Simulation summary

compound & symmetry & theory & result \\
\hline
ZnGa2TeS3 & P1 & r2SCAN & unit cell volume 164.6 Å³; number of formula units Z 1 \\
cubic Ru$_3$Ge$_4$As$_3$ & Im$\bar{3}$m, No. 229 & r2SCAN & unit cell volume 651.6 Å³; number of atoms in the cell 40 \\